formula	symmetry	system	method	remark	energy barrier for dissociating gaseous H2O on the surface from a machine learning force field (MLFF), with structures optimised by the same model [eV]
barium zirconium nitride BaZrN2	P4/nmm	(001) face	PET-MAD, on structures that it relaxed and DFT didn't	on (001)	0.00